r2SCAN+rVV10 predicts that Cs4SrSn3Se9 in R3 has a first-order pressure coefficient of the electronic gap of 41.3 meV/GPa, a calculated band gap volume deformation potential of -0.83 eV, a calculated change in the smallest direct energy gap per unit volumetric strain of -0.84 eV and a B of 20.0 GPa.
r2SCAN+rVV10 gives BiLaTe in No. 62 a first-order pressure coefficient of the electronic gap of -41.4 meV/GPa, a calculated band gap volume deformation potential of 2.28 eV, a calculated change in the smallest direct energy gap per unit volumetric strain of 2.24 eV and a B of 55.1 GPa.
r2SCAN+rVV10 gives NdK3P2S8 in No. 14 (remark: 4f levels left out) a first-order pressure coefficient of the electronic gap of -94.7 meV/GPa, a calculated band gap volume deformation potential of 1.82 eV, a calculated change in the smallest direct energy gap per unit volumetric strain of 1.82 eV and a B of 19.2 GPa.
r2SCAN+U predicts that Cr2FeBiO8 in No. 12 has a first-order pressure coefficient of the electronic gap of 4.2 meV/GPa, a calculated band gap volume deformation potential of -0.78 eV, a calculated change in the smallest direct energy gap per unit volumetric strain of -0.51 eV, a logarithmic volume derivative of the magnetic moment of 0.86 and a B of 185 GPa.
r²SCAN predicts that BiMgGa2O6 in C2/c has a first-order pressure coefficient of the electronic gap of -6.1 meV/GPa, a calculated band gap volume deformation potential of 0.72 eV, a calculated change in the smallest direct energy gap per unit volumetric strain of 0.37 eV, a logarithmic volume derivative of the magnetic moment of 0.22 and a B of 118 GPa.
r²SCAN gives chloromenite (Cu9O14Se4Cl6) a first-order pressure coefficient of the electronic gap of 46.2 meV/GPa, a calculated band gap volume deformation potential of -1.46 eV, a calculated change in the smallest direct energy gap per unit volumetric strain of -0.80 eV, a logarithmic volume derivative of the magnetic moment of -0.02 and a B of 31.5 GPa.
r2SCAN+U gives WIn3O7 in No. 1 a first-order pressure coefficient of the electronic gap of 31.0 meV/GPa, a calculated band gap volume deformation potential of -5.27 eV, a calculated change in the smallest direct energy gap per unit volumetric strain of -5.27 eV, a logarithmic volume derivative of the magnetic moment of 0.10 and a B of 170 GPa.
r²SCAN predicts that K2OsO2(OH)4 in I4/mmm has a first-order pressure coefficient of the electronic gap of -43.3 meV/GPa, a calculated band gap volume deformation potential of 1.50 eV, a calculated change in the smallest direct energy gap per unit volumetric strain of 1.50 eV and a B of 34.8 GPa.
r²SCAN gives AgPdAuO4 in Imma a first-order pressure coefficient of the electronic gap of 21.5 meV/GPa, a calculated band gap volume deformation potential of -2.62 eV, a calculated change in the smallest direct energy gap per unit volumetric strain of -3.10 eV and a B of 122 GPa.
r²SCAN gives Zr4Sr3BaO12 in No. 6 a first-order pressure coefficient of the electronic gap of 19.2 meV/GPa, a calculated band gap volume deformation potential of -3.03 eV and a B of 158 GPa.
r²SCAN predicts that CsYMo2O8 in P2/c has a first-order pressure coefficient of the electronic gap of -5.2 meV/GPa, a calculated band gap volume deformation potential of 0.19 eV, a calculated change in the smallest direct energy gap per unit volumetric strain of 0.18 eV and a B of 35.7 GPa.
r2SCAN+U+rVV10 predicts that NH4WCl6 in No. 15 has a first-order pressure coefficient of the electronic gap of -49.0 meV/GPa, a calculated band gap volume deformation potential of 0.79 eV, a calculated change in the smallest direct energy gap per unit volumetric strain of 0.75 eV, a logarithmic volume derivative of the magnetic moment of 0.03 and a B of 16.0 GPa.
r²SCAN predicts that MgK2H4 in No. 139 has a first-order pressure coefficient of the electronic gap of 91.5 meV/GPa, a calculated band gap volume deformation potential of -2.23 eV, a calculated change in the smallest direct energy gap per unit volumetric strain of -1.27 eV and a B of 24.3 GPa.
r²SCAN gives RhPdBaO6 in No. 149 a first-order pressure coefficient of the electronic gap of -1.5 meV/GPa, a calculated band gap volume deformation potential of 0.14 eV, a calculated change in the smallest direct energy gap per unit volumetric strain of -0.09 eV, a logarithmic volume derivative of the magnetic moment of 0.18 and a B of 92.1 GPa.
r²SCAN predicts that Rh4La4O11 in No. 6 has a first-order pressure coefficient of the electronic gap of 9.9 meV/GPa, a calculated band gap volume deformation potential of -1.68 eV, a calculated change in the smallest direct energy gap per unit volumetric strain of -1.57 eV and a B of 170 GPa.
r²SCAN gives CaSrNF in No. 160 a first-order pressure coefficient of the electronic gap of 62.5 meV/GPa, a calculated band gap volume deformation potential of -4.07 eV, a calculated change in the smallest direct energy gap per unit volumetric strain of -4.16 eV and a B of 65.0 GPa.
r²SCAN gives olivine-type Mg2GeSe4 a first-order pressure coefficient of the electronic gap of -15.4 meV/GPa, a calculated band gap volume deformation potential of 0.73 eV, a calculated change in the smallest direct energy gap per unit volumetric strain of 0.99 eV and a B of 47.3 GPa.
r²SCAN gives double perovskite NbScCa2O6 a first-order pressure coefficient of the electronic gap of 10.6 meV/GPa, a calculated band gap volume deformation potential of -1.77 eV, a calculated change in the smallest direct energy gap per unit volumetric strain of -1.77 eV and a B of 166 GPa.
r2SCAN+U gives Y2NiCoO6 in P21/c a first-order pressure coefficient of the electronic gap of 6.9 meV/GPa, a calculated band gap volume deformation potential of -1.32 eV, a calculated change in the smallest direct energy gap per unit volumetric strain of -1.59 eV, a logarithmic volume derivative of the magnetic moment of 0.70 and a B of 192 GPa.
r²SCAN predicts that Bi3Ba4F17 in No. 1 has a first-order pressure coefficient of the electronic gap of -14.1 meV/GPa, a calculated band gap volume deformation potential of 0.99 eV, a calculated change in the smallest direct energy gap per unit volumetric strain of 1.00 eV and a B of 70.4 GPa.
r²SCAN gives double perovskite SmBa2SbO6 (remark: 4f levels left out) a first-order pressure coefficient of the electronic gap of 81.4 meV/GPa, a calculated band gap volume deformation potential of -11.5 eV, a calculated change in the smallest direct energy gap per unit volumetric strain of -11.5 eV and a B of 141 GPa.
r²SCAN predicts that Ca2SrF7 in No. 12 has a first-order pressure coefficient of the electronic gap of 37.0 meV/GPa, a calculated band gap volume deformation potential of -2.64 eV, a calculated change in the smallest direct energy gap per unit volumetric strain of -2.64 eV, a logarithmic volume derivative of the magnetic moment of 0.01 and a B of 71.2 GPa.
r2SCAN+rVV10 gives K2TiOSe2 in C2/m a first-order pressure coefficient of the electronic gap of -199 meV/GPa, a calculated band gap volume deformation potential of 2.60 eV, a calculated change in the smallest direct energy gap per unit volumetric strain of 2.51 eV and a B of 13.1 GPa.
r2SCAN+U predicts that CrVP2O8F2 in No. 2 has a first-order pressure coefficient of the electronic gap of -6.2 meV/GPa, a calculated band gap volume deformation potential of 0.40 eV, a calculated change in the smallest direct energy gap per unit volumetric strain of 0.63 eV, a logarithmic volume derivative of the magnetic moment of 0.00 and a B of 64.3 GPa.